{"formula": "monoclinic ordered Sr₀.₅Ca₀.₅SnTe₂", "sg": "P2/m", "xc": "r²SCAN+rVV10", "hydrostatic pressure coefficient of the energy gap [meV/GPa]": -21.7, "calculated derivative of the band gap with respect to ln V [eV]": 0.91, "calculated logarithmic volume derivative of the minimum direct bandgap [eV]": 0.91, "incompressibility K [GPa]": 41.9}